[r2SCAN+rVV10] SiYAlON glass (18.8 at.% Si, 11.5 at.% Y, 8.1 at.% Al, 50.5 at.% O and 11.1 at.% N) (remark: a learned potential made the glass; this method failed its lab check; its conductivities tend to be low): Allen-Feldman thermal conductivity (100 K) = 0.417 W/(m K), Allen-Feldman thermal conductivity (150 K) = 0.590 W/(m K), Allen-Feldman thermal conductivity (200 K) = 0.713 W/(m K), Allen-Feldman thermal conductivity (250 K) = 0.802 W/(m K), Allen-Feldman thermal conductivity (400 K) = 0.955 W/(m K), Allen-Feldman thermal conductivity (500 K) = 1.01 W/(m K)
[DFT-r2SCAN] Pd4YAs2 [P42/mnm]: states at the Fermi level per eV per atom of its element (Y 4d) = 0.50, states at the Fermi level per eV per atom of its element (Pd 4d) = 0.38, states at the Fermi level per eV per atom of its element (As 4s) = 0.035, states at the Fermi level per eV per atom of its element (As 4p) = 0.48
[DD-RSH-CAM] BaGeSi3O9 [P-6c2], antimony dopant on a germanium site: transition level above valence band (+1/-1) = 6.68 eV, transition level below conduction band (+1/-1) = 1.76 eV
[DFT-r2SCAN] Ru3PtAl4 [Pmmm]: colour CIELAB (L*) = 69, colour CIELAB (a*) = -1, colour CIELAB (b*) = -4, colour CIELAB (C*) = 4